Computed values

| Formula | Space group | Method | PBEsol-calculated K$_{Reuss}$ at 300 K [GPa] |
|---|---|---|---|
| Ca$_{2}$Al$_{3}$O$_{6}$ | I$\bar{4}$3m | PBEsol, Reuss's bound at 300 K | 46.8 |